Calculated properties

r²SCAN run on MgZr3 (space group Pmmn) finished: spectral width of the indefinite-permittivity range = 0.00 eV, mean interband ε″ (800–2500 nm) = 48
r²SCAN run on Zn3GaAl3 (space group #176) finished: spectral width of the indefinite-permittivity range = 0.00 eV, mean interband ε″ (800–2500 nm) = 90
r²SCAN run on Sc4FePd3 (space group #123) finished: spectral width of the indefinite-permittivity range = 0.00 eV, mean interband ε″ (800–2500 nm) = 23
r²SCAN run on Ca3Pd4Al4 (space group #71) finished: spectral width of the indefinite-permittivity range = 0.00 eV, mean interband ε″ (800–2500 nm) = 36
r²SCAN run on SrNiIrAl5 (space group #44) finished: spectral width of the indefinite-permittivity range = 0.00 eV, mean interband ε″ (800–2500 nm) = 35
r²SCAN run on BaZr5N7 (space group #63) finished: spectral width of the indefinite-permittivity range = 0.64 eV, mean interband ε″ (800–2500 nm) = 8.0
r²SCAN run on Nb12AuAl3 (space group Pmmm) finished: spectral width of the indefinite-permittivity range = 0.00 eV, mean interband ε″ (800–2500 nm) = 57
r²SCAN run on SrMg4Al (space group #51) finished: spectral width of the indefinite-permittivity range = 0.00 eV, mean interband ε″ (800–2500 nm) = 42